{"formula": "TaNi₂In", "sg": "Fm3̄m", "xc": "DFT (LDA)", "cell volume per atom [Å^3/atom]": 14}
{"formula": "LaMgMnSnO₆", "sg": "Pc", "xc": "r2SCAN+U and HSE06", "wavenumber ν̃ of the most intense IR line [cm⁻¹]": 424, "intensity of the strongest infrared line [km/mol]": 954, "ΣI_IR [km/mol]": 8599, "ωLO,max [cm⁻¹]": 756}
{"formula": "Bi(0001)/monoclinic tungsten trioxide-type WO₃(010) interface", "xc": "r2SCAN+rVV10", "remark": "this method failed a lab check: a work of adhesion's change between two substrates", "work of separation [J/m^2]": 0.40, "work of adhesion (capped at twice the metal surface energy) [J/m^2]": 0.40, "Young–Dupré contact angle [degrees]": 73}
{"formula": "Ca₇H₁₂Cl₂", "sg": "P6̄", "xc": "DFT-r2SCAN", "remark": "signs depend on the cell's orientation", "linear electrooptic coefficient r22 (ionic term) [pm/V]": 0.13, "linear electrooptic coefficient r11 (ionic term) [pm/V]": -0.01}
{"formula": "amorphous Si93Y7 oxynitride with 23% N", "xc": "a learned potential", "dens. [g/cc]": 2.641, "atom density [atoms/nm³]": 73.552, "cation coordination number (average)": 4.139}
{"formula": "AuInZrS3", "sg": "Cmcm", "xc": "DFT-r2SCAN", "shortest Au–S bond length [angstrom]": 2.40, "shortest Zr–S bond length [angstrom]": 2.57, "shortest In–S bond length [angstrom]": 2.70}
{"formula": "NbMo", "sg": "Imma", "xc": "DFT-r2SCAN", "cell volume per atom [Å^3/atom]": 17}
{"formula": "Ca₂Ni₄RhGe₃", "sg": "P4̄m2", "xc": "DFT-r2SCAN", "shear modulus G [GPa]": 38.0, "Young modulus [GPa]": 103, "ν": 0.35, "crystallographic density Dx [g/cc]": 6.62, "K [GPa]": 113, "AU": 0.60}